1. Fm-3m Pt(110) on F-43m GaAs(110): r²SCAN+rVV10 (remark: this method failed a lab check: work of separation) ideal work of separation 2.86 J m-2